Fe4SnTa (F-43m, #216) | r²SCAN | net magnetic moment μ 1.49 μB/atom
AlInNiO4 (Imma, #74) | r²SCAN+U | net magnetic moment μ 0.00 μB/atom
CaFeO6Si2 (C2/c, #15) | r²SCAN+U | net magnetic moment μ 0.00 μB/atom
GeRaTe4Tl2 (P21/c, #14) | r²SCAN | net magnetic moment μ 0.00 μB/atom
CoNiScTi (F-43m, #216) | r²SCAN | net magnetic moment μ 0.39 μB/atom
MgPSr3 (Pm-3m, #221) | r²SCAN+rVV10 | net magnetic moment μ 0.00 μB/atom
CeK2SnTe4 (P2/m, #10) | r²SCAN+rVV10 | net magnetic moment μ 0.12 μB/atom
CoHfY2 (Pnma, #62) | r²SCAN | net magnetic moment μ 0.00 μB/atom
GaN3V4 (P63/mmc, #194) | LDA | net magnetic moment μ 0.00 μB/atom
AuTa2W (P4/nmm, #129) | r²SCAN | net magnetic moment μ 0.00 μB/atom
In3Ga3As2Se6 (Pm) | r²SCAN+rVV10 | net magnetic moment μ 0.00 μB/atom
GaIrLi2 (F-43m, #216) | r²SCAN | net magnetic moment μ 0.00 μB/atom